Calculated properties

compound, method, remark, result
glassy 77ZnO·13GeO2·10SiO2, r2SCAN+rVV10, a learned potential made the glass; this method failed its lab check; its conductivities tend to be low, Allen–Feldman thermal conductivity κ_AF at T = 100 K 0.442 W/mK; Allen–Feldman thermal conductivity κ_AF at T = 150 K 0.558 W/mK; Allen–Feldman thermal conductivity κ_AF at T = 200 K 0.632 W/mK; Allen–Feldman thermal conductivity κ_AF at T = 250 K 0.680 W/mK; Allen–Feldman thermal conductivity κ_AF at T = 400 K 0.753 W/mK; Allen–Feldman thermal conductivity κ_AF at T = 500 K 0.775 W/mK
amorphous Si22In17Te61, r2SCAN+rVV10, a learned potential made the glass; this method failed its lab check; its conductivities tend to be low, Allen–Feldman thermal conductivity κ_AF at T = 100 K 0.109 W/mK; Allen–Feldman thermal conductivity κ_AF at T = 150 K 0.113 W/mK; Allen–Feldman thermal conductivity κ_AF at T = 200 K 0.115 W/mK; Allen–Feldman thermal conductivity κ_AF at T = 250 K 0.116 W/mK; Allen–Feldman thermal conductivity κ_AF at T = 400 K 0.117 W/mK; Allen–Feldman thermal conductivity κ_AF at T = 500 K 0.118 W/mK
glassy 32.6In2O3-48.5SnO2-18.9Al2O3 (mol%), r2SCAN+rVV10, a learned potential made the glass; this method failed its lab check; its conductivities tend to be low, Allen–Feldman thermal conductivity κ_AF at T = 600 K 0.920 W/mK
amorphous Hf88Te12 oxide, r2SCAN+rVV10, a learned potential made the glass; this method failed its lab check; its conductivities tend to be low, Allen–Feldman thermal conductivity κ_AF at T = 600 K 0.920 W/mK
amorphous Ta69Ga26Bi5 oxide, r2SCAN+rVV10, a learned potential made the glass; this method failed its lab check; its conductivities tend to be low, Allen–Feldman thermal conductivity κ_AF at T = 100 K 0.347 W/mK; Allen–Feldman thermal conductivity κ_AF at T = 150 K 0.463 W/mK; Allen–Feldman thermal conductivity κ_AF at T = 200 K 0.547 W/mK; Allen–Feldman thermal conductivity κ_AF at T = 250 K 0.609 W/mK; Allen–Feldman thermal conductivity κ_AF at T = 400 K 0.715 W/mK; Allen–Feldman thermal conductivity κ_AF at T = 500 K 0.751 W/mK
amorphous As50Sn15Te35, r2SCAN+rVV10, a learned potential made the glass; this method failed its lab check; its conductivities tend to be low, Allen–Feldman thermal conductivity κ_AF at T = 600 K 0.156 W/mK
amorphous La75Mg25 oxynitride with 13% N, r2SCAN+rVV10, a learned potential made the glass; this method failed its lab check; its conductivities tend to be low, Allen–Feldman thermal conductivity κ_AF at T = 600 K 0.822 W/mK
amorphous In55Ga17Zn17Si11 oxide, r2SCAN+rVV10, a learned potential made the glass; this method failed its lab check; its conductivities tend to be low, Allen–Feldman thermal conductivity κ_AF at T = 100 K 0.429 W/mK; Allen–Feldman thermal conductivity κ_AF at T = 150 K 0.553 W/mK; Allen–Feldman thermal conductivity κ_AF at T = 200 K 0.635 W/mK; Allen–Feldman thermal conductivity κ_AF at T = 250 K 0.691 W/mK; Allen–Feldman thermal conductivity κ_AF at T = 400 K 0.775 W/mK; Allen–Feldman thermal conductivity κ_AF at T = 500 K 0.801 W/mK
glassy 36.1La2O3-31.3HfO2-23.1ZrO2-9.5SiO2 (mol%), r2SCAN+rVV10, a learned potential made the glass; this method failed its lab check; its conductivities tend to be low, Allen–Feldman thermal conductivity κ_AF at T = 100 K 0.393 W/mK; Allen–Feldman thermal conductivity κ_AF at T = 150 K 0.526 W/mK; Allen–Feldman thermal conductivity κ_AF at T = 200 K 0.618 W/mK; Allen–Feldman thermal conductivity κ_AF at T = 250 K 0.681 W/mK; Allen–Feldman thermal conductivity κ_AF at T = 400 K 0.776 W/mK; Allen–Feldman thermal conductivity κ_AF at T = 500 K 0.803 W/mK
glassy Ge20Sb38Te23Se19, r2SCAN+rVV10, a learned potential made the glass; this method failed its lab check; its conductivities tend to be low, Allen–Feldman thermal conductivity κ_AF at T = 600 K 0.158 W/mK
amorphous Ge23In12Se65, r2SCAN+rVV10, a learned potential made the glass; this method failed its lab check; its conductivities tend to be low, Allen–Feldman thermal conductivity κ_AF at T = 600 K 0.161 W/mK
amorphous Zr95La5 oxynitride with 20% N, r2SCAN+rVV10, a learned potential made the glass; this method failed its lab check; its conductivities tend to be low, Allen–Feldman thermal conductivity κ_AF at T = 100 K 0.484 W/mK; Allen–Feldman thermal conductivity κ_AF at T = 150 K 0.685 W/mK; Allen–Feldman thermal conductivity κ_AF at T = 200 K 0.827 W/mK; Allen–Feldman thermal conductivity κ_AF at T = 250 K 0.925 W/mK; Allen–Feldman thermal conductivity κ_AF at T = 400 K 1.08 W/mK; Allen–Feldman thermal conductivity κ_AF at T = 500 K 1.12 W/mK
glassy P15Te50S35, r2SCAN+rVV10, a learned potential made the glass; this method failed its lab check; its conductivities tend to be low, Allen–Feldman thermal conductivity κ_AF at T = 600 K 0.135 W/mK
amorphous Zr58Al42 oxide, r2SCAN+rVV10, a learned potential made the glass; this method failed its lab check; its conductivities tend to be low, Allen–Feldman thermal conductivity κ_AF at T = 100 K 0.464 W/mK; Allen–Feldman thermal conductivity κ_AF at T = 150 K 0.685 W/mK; Allen–Feldman thermal conductivity κ_AF at T = 200 K 0.849 W/mK; Allen–Feldman thermal conductivity κ_AF at T = 250 K 0.968 W/mK; Allen–Feldman thermal conductivity κ_AF at T = 400 K 1.16 W/mK; Allen–Feldman thermal conductivity κ_AF at T = 500 K 1.22 W/mK
glassy 77.8SiO2-7.2La2O3-11.1ZrO2-3.9P2O5 (mol%), r2SCAN+rVV10, a learned potential made the glass; this method failed its lab check; its conductivities tend to be low, Allen–Feldman thermal conductivity κ_AF at T = 100 K 0.360 W/mK; Allen–Feldman thermal conductivity κ_AF at T = 150 K 0.481 W/mK; Allen–Feldman thermal conductivity κ_AF at T = 200 K 0.565 W/mK; Allen–Feldman thermal conductivity κ_AF at T = 250 K 0.626 W/mK; Allen–Feldman thermal conductivity κ_AF at T = 400 K 0.740 W/mK; Allen–Feldman thermal conductivity κ_AF at T = 500 K 0.783 W/mK
amorphous Ge11Sb10Te79, r2SCAN+rVV10, a learned potential made the glass; this method failed its lab check; its conductivities tend to be low, Allen–Feldman thermal conductivity κ_AF at T = 600 K 0.139 W/mK